Ba3Ag3Zn8 (Immm, No. 71) by r²SCAN => E above hull 92 meV/atom, cohesive energy (E_coh) 2.07 eV atom⁻¹, electronic density of states at the Fermi level N(EF) 0.53 per eV per atom, band value of the electronic specific heat coefficient 17.4 mJ/(mol K²), D_calc 6.32 g/cc
Ti4Ni2As3 (Amm2, No. 38) by r²SCAN => E above hull 23 meV/atom, cohesive energy (E_coh) 4.93 eV atom⁻¹, electronic density of states at the Fermi level N(EF) 0.57 per eV per atom, band value of the electronic specific heat coefficient 12.15 mJ/(mol K²), D_calc 6.85 g/cc
Ir5CuGa6 (P2/m, No. 10) by r²SCAN => E above hull 75 meV/atom, cohesive energy (E_coh) 5.07 eV atom⁻¹, electronic density of states at the Fermi level N(EF) 0.25 per eV per atom, band value of the electronic specific heat coefficient 7.0 mJ/(mol K²), D_calc 14.35 g/cc, spin-orbit-corrected formation energy per atom -0.338 eV atom⁻¹
Ti4Mn3Cu (P4/mmm, No. 123) by r²SCAN => E above hull 9 meV/atom, cohesive energy (E_coh) 4.16 eV atom⁻¹, electronic density of states at the Fermi level N(EF) 0.84 per eV per atom, band value of the electronic specific heat coefficient 15.84 mJ/(mol K²), D_calc 6.32 g/cc
FrKN4 (I41/amd, No. 141) by r²SCAN => E above hull 7 meV/atom, electronic density of states at the Fermi level N(EF) 0.48 per eV per atom, band value of the electronic specific heat coefficient 6.72 mJ/(mol K²), D_calc 3.77 g/cc, spin-orbit-corrected formation energy per atom -0.175 eV atom⁻¹
Ag2SnTe3 (Fdd2, No. 43) by r²SCAN+rVV10 => E above hull 40 meV/atom, cohesive energy (E_coh) 3.01 eV atom⁻¹, electronic density of states at the Fermi level N(EF) 0.005 per eV per atom, band value of the electronic specific heat coefficient 0.072 mJ/(mol K²), D_calc 6.04 g/cc, spin-orbit-corrected formation energy per atom -0.115 eV atom⁻¹
MnAu14Ga (Amm2, No. 38) by r²SCAN => E above hull 39 meV/atom, cohesive energy (E_coh) 3.43 eV atom⁻¹, electronic density of states at the Fermi level N(EF) 0.31 per eV per atom, band value of the electronic specific heat coefficient 11.8 mJ/(mol K²), D_calc 17.25 g/cc, spin-orbit-corrected formation energy per atom -0.055 eV atom⁻¹
Pt7ZnSi2 (I4/mmm, No. 139) by r²SCAN => E above hull 0.0 meV/atom, cohesive energy (E_coh) 5.68 eV atom⁻¹, electronic density of states at the Fermi level N(EF) 0.40 per eV per atom, band value of the electronic specific heat coefficient 9.4 mJ/(mol K²), D_calc 16.23 g/cc, spin-orbit-corrected formation energy per atom -0.583 eV atom⁻¹
Dy2Fe17C3 (R-3m) by r²SCAN => E above hull 46 meV/atom, electronic density of states at the Fermi level N(EF) 0.51 per eV per atom, band value of the electronic specific heat coefficient 26.6 mJ/(mol K²), D_calc 7.95 g/cc, M_tot (excl. 4f) 41.85 μB per formula unit
NbCoNi2 (Amm2, No. 38) by r²SCAN => E above hull 13 meV/atom, cohesive energy (E_coh) 5.31 eV atom⁻¹, electronic density of states at the Fermi level N(EF) 0.26 per eV per atom, band value of the electronic specific heat coefficient 2.44 mJ/(mol K²), D_calc 9.34 g/cc
Mg6Pt5 (Cmmm, No. 65) by r²SCAN => E above hull 39 meV/atom, cohesive energy (E_coh) 4.35 eV atom⁻¹, electronic density of states at the Fermi level N(EF) 0.30 per eV per atom, band value of the electronic specific heat coefficient 7.8 mJ/(mol K²), D_calc 10.13 g/cc, spin-orbit-corrected formation energy per atom -0.792 eV atom⁻¹
Cr4Mn5 (I4/mmm, No. 139) by r²SCAN => E above hull 30 meV/atom, cohesive energy (E_coh) 3.31 eV atom⁻¹, electronic density of states at the Fermi level N(EF) 0.68 per eV per atom, band value of the electronic specific heat coefficient 14.49 mJ/(mol K²), D_calc 6.25 g/cc
PdCu6Au (P4/mmm, No. 123) by r²SCAN => E above hull 0.0 meV/atom, cohesive energy (E_coh) 3.94 eV atom⁻¹, electronic density of states at the Fermi level N(EF) 0.24 per eV per atom, band value of the electronic specific heat coefficient 4.48 mJ/(mol K²), D_calc 11.2 g/cc, spin-orbit-corrected formation energy per atom -0.086 eV atom⁻¹
La2MgCoSb (P4/mmm, No. 123) by r²SCAN+rVV10 => E above hull 143 meV/atom, cohesive energy (E_coh) 4.15 eV atom⁻¹, electronic density of states at the Fermi level N(EF) 0.42 per eV per atom, band value of the electronic specific heat coefficient 5.00 mJ/(mol K²), D_calc 6.16 g/cc, spin-orbit-corrected formation energy per atom -0.536 eV atom⁻¹
PdPtSn (P63/mmc, No. 194) by r²SCAN => E above hull 43 meV/atom, cohesive energy (E_coh) 4.83 eV atom⁻¹, electronic density of states at the Fermi level N(EF) 0.42 per eV per atom, band value of the electronic specific heat coefficient 2.97 mJ/(mol K²), D_calc 13.65 g/cc, spin-orbit-corrected formation energy per atom -0.449 eV atom⁻¹
FeZn (Pmma) by r²SCAN => E above hull 18 meV/atom, cohesive energy (E_coh) 3.07 eV atom⁻¹, electronic density of states at the Fermi level N(EF) 0.41 per eV per atom, band value of the electronic specific heat coefficient 1.92 mJ/(mol K²), D_calc 7.98 g/cc